Calculated properties

Ni15PdAl4 (#123) / r2SCAN meta-GGA / PDOS(EF) of nickel 3d orbitals per eV per atom of Ni: 0.66 / PDOS(EF) of palladium 4d orbitals per eV per atom of Pd: 0.66 / PDOS(EF) of aluminum 3p orbitals per eV per atom of Al: 0.14
Ca5Ga2As (I4/mcm) / r2SCAN meta-GGA / PDOS(EF) of calcium 3d orbitals per eV per atom of Ca: 0.36 / PDOS(EF) of gallium 4s orbitals per eV per atom of Ga: 0.009 / PDOS(EF) of gallium 4p orbitals per eV per atom of Ga: 0.71 / PDOS(EF) of arsenic 4s orbitals per eV per atom of As: 0.010 / PDOS(EF) of arsenic 4p orbitals per eV per atom of As: 0.12
Sr3LaRh8 (#160) / r2SCAN meta-GGA / PDOS(EF) of strontium 4d orbitals per eV per atom of Sr: 0.15 / PDOS(EF) of lanthanum 5d orbitals per eV per atom of La: 0.21 / PDOS(EF) of lanthanum 4f orbitals per eV per atom of La: 0.052 / PDOS(EF) of rhodium 4d orbitals per eV per atom of Rh: 1.31
Ta2Ni3Al (P63/mmc) / r2SCAN meta-GGA / PDOS(EF) of tantalum 5d orbitals per eV per atom of Ta: 1.32 / PDOS(EF) of nickel 3d orbitals per eV per atom of Ni: 0.76 / PDOS(EF) of aluminum 3p orbitals per eV per atom of Al: 0.36
Ho3Pt4 (R-3) / r2SCAN meta-GGA / PDOS(EF) of holmium 5d orbitals per eV per atom of Ho: 0.37 / PDOS(EF) of platinum 5d orbitals per eV per atom of Pt: 0.11
La2PdPtSi4 (Amm2) / r2SCAN meta-GGA / PDOS(EF) of lanthanum 5d orbitals per eV per atom of La: 0.46 / PDOS(EF) of lanthanum 4f orbitals per eV per atom of La: 0.086 / PDOS(EF) of palladium 4d orbitals per eV per atom of Pd: 0.19 / PDOS(EF) of platinum 5d orbitals per eV per atom of Pt: 0.18 / PDOS(EF) of silicon 3p orbitals per eV per atom of Si: 0.25
HfPtZn2 (#63) / r2SCAN meta-GGA / PDOS(EF) of hafnium 5d orbitals per eV per atom of Hf: 1.14 / PDOS(EF) of platinum 5d orbitals per eV per atom of Pt: 0.22 / PDOS(EF) of zinc 3d orbitals per eV per atom of Zn: 0.016
MnZnSb (#11) / r2SCAN meta-GGA / PDOS(EF) of manganese 3d orbitals per eV per atom of Mn: 0.72 / PDOS(EF) of zinc 3d orbitals per eV per atom of Zn: 0.008 / PDOS(EF) of antimony 5s orbitals per eV per atom of Sb: 0.015 / PDOS(EF) of antimony 5p orbitals per eV per atom of Sb: 0.21
TlMo3Te3 (#176) / r²SCAN+rVV10 / PDOS(EF) of thallium 6s orbitals per eV per atom of Tl: 0.001 / PDOS(EF) of thallium 6p orbitals per eV per atom of Tl: 0.033 / PDOS(EF) of molybdenum 4d orbitals per eV per atom of Mo: 0.11 / PDOS(EF) of tellurium 5s orbitals per eV per atom of Te: 0.002 / PDOS(EF) of tellurium 5p orbitals per eV per atom of Te: 0.017
Ti4V2C3As3 (#15) / r2SCAN meta-GGA / PDOS(EF) of titanium 3d orbitals per eV per atom of Ti: 0.65 / PDOS(EF) of vanadium 3d orbitals per eV per atom of V: 0.95 / PDOS(EF) of carbon 2p orbitals per eV per atom of C: 0.11 / PDOS(EF) of arsenic 4s orbitals per eV per atom of As: 0.015 / PDOS(EF) of arsenic 4p orbitals per eV per atom of As: 0.36
Sr2FeO3S (#129) / r2SCAN meta-GGA / PDOS(EF) of strontium 4d orbitals per eV per atom of Sr: 0.012 / PDOS(EF) of iron 3d orbitals per eV per atom of Fe: 0.32 / PDOS(EF) of oxygen 2p orbitals per eV per atom of O: 0.087 / PDOS(EF) of sulfur 3p orbitals per eV per atom of S: 0.16
Ca4BiAsN (#107) / r²SCAN+rVV10 / PDOS(EF) of calcium 3d orbitals per eV per atom of Ca: 0.14 / PDOS(EF) of bismuth 6s orbitals per eV per atom of Bi: 0.004 / PDOS(EF) of bismuth 6p orbitals per eV per atom of Bi: 0.99 / PDOS(EF) of arsenic 4s orbitals per eV per atom of As: 0.004 / PDOS(EF) of arsenic 4p orbitals per eV per atom of As: 0.64 / PDOS(EF) of nitrogen 2p orbitals per eV per atom of N: 0.55
Rh2PtIn3 (#164) / r2SCAN meta-GGA / PDOS(EF) of rhodium 4d orbitals per eV per atom of Rh: 0.79 / PDOS(EF) of platinum 5d orbitals per eV per atom of Pt: 0.37 / PDOS(EF) of indium 5s orbitals per eV per atom of In: 0.034 / PDOS(EF) of indium 5p orbitals per eV per atom of In: 0.24
Ba2GaSn4 (#11) / r2SCAN meta-GGA / PDOS(EF) of barium 5d orbitals per eV per atom of Ba: 0.29 / PDOS(EF) of gallium 4s orbitals per eV per atom of Ga: 0.053 / PDOS(EF) of gallium 4p orbitals per eV per atom of Ga: 0.14 / PDOS(EF) of tin 5s orbitals per eV per atom of Sn: 0.028 / PDOS(EF) of tin 5p orbitals per eV per atom of Sn: 0.23
MnCoSn4 (I4/m) / r2SCAN meta-GGA / PDOS(EF) of manganese 3d orbitals per eV per atom of Mn: 0.23 / PDOS(EF) of cobalt 3d orbitals per eV per atom of Co: 0.24 / PDOS(EF) of tin 5s orbitals per eV per atom of Sn: 0.042 / PDOS(EF) of tin 5p orbitals per eV per atom of Sn: 0.14
GaSi64 (#215) / r2SCAN meta-GGA / PDOS(EF) of gallium 4s orbitals per eV per atom of Ga: 0.023 / PDOS(EF) of gallium 4p orbitals per eV per atom of Ga: 0.10 / PDOS(EF) of silicon 3p orbitals per eV per atom of Si: 0.059